Computed values

Crystal; Symmetry; System; Theory; Work function [eV]; observed
orthorhombic AlTi2O5 (011) surface; No. 63; -; r2SCAN; 3.5; -
cubic Sn (111) surface; No. 225; -; r2SCAN; 4.1; Sn (phase not stated): work function = 4.4 eV (value at 0 K)
FeB4; P63/mmc; (10-10) surface, 7.4 Å film; PBEsol; 5.1; -
Ta2Al; -; slab model of the (101) surface, ≈10 Å thick, Al → Ga substitution at the outermost Al sites; PBEsol; 4.2; -
rhombohedral CdIn4Sb4Se (0001) surface; No. 160; Sb termination above In, Sb, In, Sb, In and Se; r2SCAN+rVV10; 5.7; -
B2 RuAl (110) surface; -; -; r2SCAN; 4.8; -
Hf2Ti2Se7Te; -; 2D sheet; r2SCAN+SOC; 5.3; -
tetragonal BaSn2Ge2 (100) surface; No. 139; 7.4 Å slab; HSEsol; 3.6; -
cubic TaRuRhZn (111) surface; No. 216; Zn termination above Rh; r2SCAN; 4.7; -
hexagonal UCoGa (0001) surface; No. 189; U3Co termination above Co2Ga3; r2SCAN; 3.4; -
hexagonal YZn5 (10-11) surface; No. 191; Zn termination above Zn and Zn; r2SCAN; 4.2; -
tetragonal Ba2MgIn7 (001) surface; No. 115; In termination above MgIn; r2SCAN; 4.1; -
tetragonal Ni4Zn2AlGe (112) surface; No. 123; spin polarisation off; PBEsol; 4.9; -
orthorhombic Pt2PdSi (101) surface; No. 62; -; r2SCAN; 4.9; -
SiBiTe3; -; Sn_Bi in a sheet, with 25% tin; PBEsol+D3(BJ); 4.9; -
Cu3Au-type ScPt3 (110) surface; -; -; r2SCAN+rVV10; 4.5; -
orthorhombic Tb2Ni2Zn (112) surface; No. 71; spin polarisation off; r2SCAN; 3.4; -
tetragonal BaPt4In6 (001) surface; No. 121; 10.0 Å slab; HSE12; 4.1; -
tetragonal UCuAs2 (100) surface; No. 129; 3.9 Å slab; LDA; 5.0; -
La3Pd4Zn4; Immm; (001) surface, ending in La over 2 Zn; r2SCAN; 2.8; -
orthorhombic LaPt (001) surface; No. 63; a half layer of LaPt termination above LaPt; r2SCAN; 2.8; -
cubic Ba2IrO6 (110) surface; No. 225; 11.4 Å slab; r2SCAN; 5.4; -
hexagonal GdCuCd (10-10) surface; No. 189; 19.2 Å slab; r2SCAN; 3.2; -
tetragonal Sc2ZrGa2 (101) surface; No. 127; 12.3 Å slab; r2SCAN; 3.4; -